Simulation summary

formula, space group, case, method, remark, result
Pnma Sr2Si(100) on P63/mmc MoTe2(0001), -, -, r²SCAN+rVV10, -, interfacial work of separation 0.584 J/m^2; closest atomic contact across the interface 3.24 Å; interfacial dipole -1.89 eV
CaCoS6Sr2, P21/c, -, r²SCAN+rVV10, -, magnetic moment per atom 0.10 μ_B/atom
C3GaZr4, P63/mmc, "(10-12) slab, outermost layer a half-occupied layer of Zr, subsurface C, Ga, a half-occupied layer of Zr, ZrC, a half-occupied layer of Zr, Zr, 2 C, C, Ga, Zr, a half-occupied layer of Zr and ZrC", r²SCAN, -, electron work function 3.31 eV
Ba3CaS6Sr2, C2/m, -, r²SCAN+rVV10, -, DOS effective mass md* of the conduction band 1.1 m_0; Nc at 300 K 2.8e+19 per cm³; energy offset of the second conduction band from the first 0.56 eV; hole effective mass mp* 1.0 m_0; effective hole mass for density of states calculations 1.4 m_0; 300 K effective density of valence-band states NV 4e+19 per cm³
CuSe3ThTl, Cmcm, "F_Se center, Wyckoff site 8f, x = 0, y = 0.37, z = 0.57, optimal growth conditions for forming this defect", r²SCAN+rVV10 with HSE06 band edges, -, formation energy ΔEf with the Fermi level at the center of the bandgap 1.27 eV
AgCs4I3, Im-3m, (1 1 1) slab, r²SCAN, -, γ_surf 0.17 J/m^2
AsBaFeO, P4/nmm, -, r²SCAN, -, per-atom electron population of the occupied Ba(5p) states 5.8; normalized first moment of the occupied Ba 5p projected density of states about EF -10.67 eV; per-atom electron population of the occupied Fe(3d) states 6.6; normalized first moment of the occupied Fe 3d projected density of states about EF -3.27 eV; per-atom electron population of the occupied As(4s) states 1.8; normalized first moment of the occupied As 4s projected density of states about EF -11.14 eV
As2CuGa3Te2, P-4m2, "(0 0 1) slab, outermost layer a half-occupied layer of Cu, subsurface Te, from the bulk band edges", HSE, -, E_vac − E_CBM 3.86 eV
CdMg3S4, Pmn21, Li_Mg center, "r²SCAN, against HSE06's band edges", -, dopant acceptor ionisation energy from the valence-band edge 1.06 eV
GeMnZr, I4/mmm, +2.25% [001] uniaxial strain, GGA-PBEsol, -, mean lateral strain ε_lat -0.575 %
C22H18F4I2N2S2, P-1, -, r²SCAN+rVV10, -, energy above the convex hull 266 meV/atom; cohesive energy of the solid 4.84 eV/atom; ρ 2.05 g/cm3; formation enthalpy with spin-orbit coupling -0.167 eV/atom
Ga2MgTe4, Ama2, -, HSE12, -, lowest photon energy hν with α ≥ 10 μm⁻¹ 2.598 eV; R(589 nm) 26.23 %; refractive index n (λ = 589 nm) 3.094; imaginary part of the refractive index at 589 nm 0.127; refractive index n (λ = 193 nm) 2.026; imaginary part of the refractive index at 193 nm 2.418
AlCu2Sr, P63/mmc, -, r²SCAN, -, Sr 4d PDOS at EF (states/eV/Sr atom) 0.48; Cu 3d PDOS at EF (states/eV/Cu atom) 0.10; Al 3p PDOS at EF (states/eV/Al atom) 0.65
Au5In2, C2/c, "(0 0 1) slab, 15.0-Å-thick slab", GGA-PBEsol, -, average distance from each atom to its closest neighbor 2.794 Å; vertical distance between the film's topmost and bottommost nuclei 13.75 Å; closest atom–atom distance 2.732 Å
Ba2BrClO2Zn, I4mm, -, GAM, without LO-TO splitting, ω_max(Γ) 365 cm⁻¹
TlI(010) covered by HfTe2(0001), -, -, r²SCAN+rVV10 with HSE06 band edges, this method failed a lab check: a barrier's change between two metals on one substrate, Schottky barrier height for holes 0.49 eV